DFT results

With DFT-LDA, we obtain for FeZnSe<sub>2</sub> (P-4m2) (remark: not the ground state) a density of states N(E) averaged over approximately E<sub>F</sub> ± 0.2 eV of 0.973 states/eV per atom, a mean Fermi velocity ⟨v<sub>F</sub>⟩ of 1.166 10⁵ m/s, a spin polarisation of the electronic states near the Fermi level of -86.70 % and a largest atomic spin magnetic moment of 3.185 Bohr magnetons.
With DFT (PBEsol), we obtain for AgLi<sub>3</sub>F<sub>6</sub> (R3) (remark: doubtful: a missing or small moment may come from starting with too little spin, or none) a density of states N(E) averaged over approximately E<sub>F</sub> ± 0.2 eV of 1.024 states/eV per atom.
Calculations on InPt<sub>4</sub>Ba (F-43m) with DFT-LDA yield a density of states N(E) averaged over approximately E<sub>F</sub> ± 0.2 eV of 0.305 states/eV per atom.
With rev-vdW-DF2, we obtain for InAgCa<sub>2</sub> (P4/mmm) a density of states N(E) averaged over approximately E<sub>F</sub> ± 0.2 eV of 0.637 states/eV per atom.
With MS-PBEl, we obtain for AlCuNiZr (F-43m) (ε<sub>biax</sub> = +0.75% in the (001) plane) a density of states N(E) averaged over approximately E<sub>F</sub> ± 0.2 eV of 0.446 states/eV per atom, a mean Fermi velocity ⟨v<sub>F</sub>⟩ of 3.867 10⁵ m/s, an E<sub>strained</sub> − E<sub>unstrained</sub> of 0.686 meV/atom and a mean biaxial stress (tension positive) of 1.252 GPa.
With r2SCAN+rVV10, we obtain for Ni<sub>2</sub>LuLa<sub>2</sub> (Cmmm) a density of states N(E) averaged over approximately E<sub>F</sub> ± 0.2 eV of 0.733 states/eV per atom.
Calculations on ZrHf (P-6m2) (ε<sub>biax</sub> = +1% in the (0001) plane) with r2SCAN meta-GGA yield a density of states N(E) averaged over approximately E<sub>F</sub> ± 0.2 eV of 0.764 states/eV per atom, a mean Fermi velocity ⟨v<sub>F</sub>⟩ of 3.804 10⁵ m/s, an E<sub>strained</sub> − E<sub>unstrained</sub> of 2.667 meV/atom and a mean biaxial stress (tension positive) of 1.967 GPa.
Calculations on Pb<sub>2</sub>PtCaO<sub>6</sub> (Cmmm) with r2SCAN meta-GGA (remark: doubtful: the average over energy may be far from the value at the Fermi level itself, and can even change the other way) yield a density of states N(E) averaged over approximately E<sub>F</sub> ± 0.2 eV of 0.207 states/eV per atom.
Calculations on SnSi2Ge3 (P3m1) (-1.5% biaxial strain in the (0001) plane) with AM05 yield a density of states N(E) averaged over approximately E<sub>F</sub> ± 0.2 eV of 0.113 states/eV per atom, an E<sub>strained</sub> − E<sub>unstrained</sub> of 5.128 meV/atom and a mean biaxial stress (tension positive) of -2.296 GPa.
With PBEsol+SOC, we obtain for NaAg3VTe4 (P-43m) a density of states N(E) averaged over approximately E<sub>F</sub> ± 0.2 eV of 0.394 states/eV per atom, a largest atomic spin magnetic moment of 1.269 Bohr magnetons and a largest single-atom μ<sub>orb</sub> (magnitude) of 0.028 Bohr magnetons.
With WC, we obtain for AgZnCaBa (Amm2) a density of states N(E) averaged over approximately E<sub>F</sub> ± 0.2 eV of 0.735 states/eV per atom and a mean Fermi velocity ⟨v<sub>F</sub>⟩ of 4.024 10⁵ m/s.
Calculations on PtPdAl2 (Fm-3m) with WC yield a density of states N(E) averaged over approximately E<sub>F</sub> ± 0.2 eV of 0.324 states/eV per atom and a mean Fermi velocity ⟨v<sub>F</sub>⟩ of 9.878 10⁵ m/s.
With LDA (VWN), we obtain for NiFe<sub>3</sub> (P2/m) (under uniaxial strain of +2% in the [100] direction) a density of states N(E) averaged over approximately E<sub>F</sub> ± 0.2 eV of 1.157 states/eV per atom, a mean Fermi velocity ⟨v<sub>F</sub>⟩ of 2.514 10⁵ m/s, a spin polarisation of the electronic states near the Fermi level of -29.13 % and a largest atomic spin magnetic moment of 2.416 Bohr magnetons.
Calculations on Cs2NaZnF6 (Fm-3m) (-0.5% biaxial strain in the (111) plane) with r2SCAN+SOC (remark: doubtful: the average over energy may be far from the value at the Fermi level itself, and can even change the other way) yield a density of states N(E) averaged over approximately E<sub>F</sub> ± 0.2 eV of 0.919 states/eV per atom.
With r2SCAN-L, we obtain for PdPtCo<sub>6</sub> (P4/mmm) (uniaxial ε_[110] = +3.6%, ε<sub>⊥</sub> = 0) a density of states N(E) averaged over approximately E<sub>F</sub> ± 0.2 eV of 1.007 states/eV per atom, a spin polarisation of the electronic states near the Fermi level of -72.36 % and a largest atomic spin magnetic moment of 1.885 Bohr magnetons.
With MS1, we obtain for HfTi3C2N2 (Pmmm) a density of states N(E) averaged over approximately E<sub>F</sub> ± 0.2 eV of 0.266 states/eV per atom.